Calculated properties

DFT (r2SCAN) run on Li₂PtAs in F4̄3m finished: net magnetic moment = 0.00 μB per atom
DFT (r2SCAN) run on MgIr5Ga4 in P4/mmm finished: field gradient Vzz (Mg) = 0.52 ×10²¹ V/m², field gradient's asymmetry (Mg) = 0.00, quadrupole coupling size (Mg) = 2.48 MHz, highest NQR line (Mg) = 0.745 MHz
r2SCAN+rVV10 and HSE06 run on nickel(II) thiocyanate (Ni(SCN)₂) in C2/m finished: electronic permittivity = 4.15, ionic permittivity = 1.11, refractive index = 2.04, birefringence = 0.576, reflectance below the gap = 0.117, electronic polarisability = 13.4 Å³ per formula unit
DFT (r2SCAN) run on Cs2Tl4O7 in P-31m finished: electrons per atom (filled shells, Cs 5p) = 5.9, band centre from the valence band top (filled shells, Cs 5p) = -7.11 eV, electrons per atom (filled shells, Tl 6s) = 0.8, band centre from the valence band top (filled shells, Tl 6s) = -4.86 eV, electrons per atom (filled shells, Tl 6p) = 0.8, band centre from the valence band top (filled shells, Tl 6p) = -2.52 eV
hybrid DFT (HSE06) run on Bi₂MgSe₄ in R3̄m, Li_Mg finished: transition level above valence band (0/-1) = 0.00 eV, transition level below conduction band (0/-1) = 1.20 eV
DD-RSH-CAM run on Zn2GaPN4 in I-4, Li on Zn's site, site 2c at 0 0.5 0.25 (remark: further charges may be stable) finished: transition level above valence band (0/-1) = 0.90 eV, transition level below conduction band (0/-1) = 3.56 eV
r2SCAN+U run on Cs₂CuNi₃F₁₂ in R3̄m finished: electrons per atom (filled shells, Cs 5p) = 6.0, band centre from the Fermi level (filled shells, Cs 5p) = -5.70 eV, electrons per atom (filled shells, Cu 3d) = 8.7, band centre from the Fermi level (filled shells, Cu 3d) = -5.42 eV, electrons per atom (filled shells, Ni 3d) = 8.0, band centre from the Fermi level (filled shells, Ni 3d) = -2.41 eV
r2SCAN + spin-orbit coupling run on Rb2MgVF6 in Fm-3m finished: orbital moments (spins along a, V) = -0.026 μB
DFT (r2SCAN) run on TaFeZn in R-3m finished: sizes of spin moments (with spin-orbit coupling, Fe) = 2.28 μB
hybrid DFT (HSE06) run on YCoP₂ in I4̄m2 finished: lowest optical phonon at the zone centre (negative if imaginary) = 170.1 cm⁻¹
DFT (r2SCAN) run on Ti₆NiIn₂ in P6̄2m (remark: metallic, and in good metals electrons carry most of the heat) finished: bulk over shear modulus = 2.08, longitudinal sound speed = 5.51 km/s, transverse sound speed = 2.98 km/s, mean sound speed = 3.32 km/s, Debye temperature = 379 K, minimum lattice thermal conductivity = 0.94 W/(m K)
hybrid DFT (HSE06) run on GeSe₂S in P3₂21 finished: computed band gap = 2.56 eV
DFT (r2SCAN) run on ZrCrGe in P6̄2m finished: elastic constant (C11) = 247 GPa, elastic constant (C12) = 64.3 GPa, elastic constant (C13) = 82.8 GPa, elastic constant (C33) = 180 GPa, elastic constant (C44) = 107 GPa
DFT (r2SCAN) run on TiNiGa in P6₃/mmc finished: nearest neighbours (Ni–Ga) = 2.41 Å, nearest neighbours (Ti–Ti) = 2.71 Å
r2SCAN+U+rVV10 run on cobalt(II) chloride (CoCl₂) in I4̄3m finished: energy above hull = 107 meV/atom, density = 2.25 g/cm³ [expt.: CoCl2 (hexagonal, R-3m): density = 3.36 g/cm³ (298 K)]
HSE06 + spin-orbit coupling run on Cu2CdSiTeS3 in Cm finished: undoped Seebeck coefficient (900 K) = -545 μV/K
r2SCAN+rVV10 run on film of P6₃/mmc MoS₂ (0001) on I4/mmm Ba₂ZrS₄ (110) finished: work of separation = 0.219 J/m², shortest distance across = 3.01 Å, interface dipole = 0.182 eV
hybrid DFT (HSE06) run on SrMg3SiN4 in I41/a, Mg vacancy, site 16f at 0.02 0.41 0.56 finished: transition level above valence band (-1/-2) = 0.98 eV, transition level below conduction band (-1/-2) = 2.78 eV
r2SCAN+rVV10 run on Pb4PuTe5 in I4/mmm finished: site moments (Pu) = 5.45 μB
DFT (r2SCAN) run on Sc₂Be₂C₂S in P6₃/mmc finished: net magnetic moment = 0.00 μB per atom
DFT (r2SCAN) run on Pd3Sn2Sb in Cmcm finished: electrons per atom (filled shells, Pd 4d) = 9.3, band centre from the Fermi level (filled shells, Pd 4d) = -3.53 eV, electrons per atom (filled shells, Sn 5s) = 1.5, band centre from the Fermi level (filled shells, Sn 5s) = -7.44 eV, electrons per atom (filled shells, Sn 5p) = 2.5, band centre from the Fermi level (filled shells, Sn 5p) = -3.20 eV
r2SCAN with HSE06 band edges run on Mg₃WO₆ in R3̄, Oᵢ, in the growth that favours it most finished: formation energy with Fermi level in mid gap = 2.63 eV
HSE06+D3 run on beryllium polonide (BePo) in F4̄3m finished: net magnetic moment = 0.00 μB per atom
PBEsol+DMFT at 600 K with a fixed double counting run on CsNiO₂ in Cmce, double counting: fixed, bands: pbesol, kelvin: 600 finished: magnetic ions' share of the states at the poorer edge of the gap by DMFT, taken as 0 if there is no gap or a wide band sets it = 0.00 %